PET-OMat-S (machine-learned potential) gives Sn2Si3CGe4 (space group Cm) a unit cell volume (20 atoms) of 433.1 Å³.
r2SCAN+U+rVV10 predicts that CsCrGe₂Br₈ (space group #147) has a unit cell volume (Z = 1) of 368.4 Å³.
PBEsol predicts that Mg₄SiGe₃N₈ (space group #1) has a unit cell volume of 183.7 Å³ and a number of formula units Z of 1.
PBE gives Cs₂LiNdF₆ (space group #225) a unit cell volume of 751.2 Å³ and a number of atoms in the cell of 40.
BEEF-vdW predicts that Sn2NiF6 (space group P-3) has a unit cell volume (Z = 1) of 139.2 Å³ and a volume per atom of 15.47 Å³.
MACE-MPA-0 (machine-learned potential) gives Cs₄KRb₃Hg₄Te₄ (space group #16) a unit cell volume (16 atoms) of 685.1 Å³.
r2SCAN predicts that Zr₄O₂SbS (space group #187) has a unit cell volume of 129.9 Å³ and a number of formula units Z of 1.
Stillinger-Weber (force field) predicts that CdZnS₂ (space group #156) has a unit cell volume of 88.64 Å³ and a number of formula units Z of 1.
r2SCAN predicts that YbPt₂Si₂ (space group #129) has a unit cell volume (10 atoms) of 170.7 Å³.
r2SCAN predicts that TaNb₆V (space group #65) has a unit cell volume of 282.1 Å³ and a number of atoms in the cell of 16.
r2SCAN gives Sc5PSe5 (space group C2/m) a unit cell volume (22 atoms) of 474.3 Å³.
PET-OMat-S (machine-learned potential) gives Hf₂Ni₈As₃P (space group #38) a unit cell volume of 364.1 Å³ and a number of formula units Z of 2.
PBEsol gives C15 ZrFe2 (space group Fd-3m) a unit cell volume of 332.7 Å³, a number of atoms in the cell of 24 and a volume per atom of 13.86 Å³.
r2SCAN predicts that Sc₆In₂O (space group #123) has a unit cell volume (Z = 1) of 179.9 Å³.
HSE06 gives Ga3AlP3N (space group Pmm2) a unit cell volume (Z = 1) of 140.3 Å³.
PBE predicts that perovskite-type rubidium niobate (space group #38) has a unit cell volume (10 atoms) of 145.8 Å³.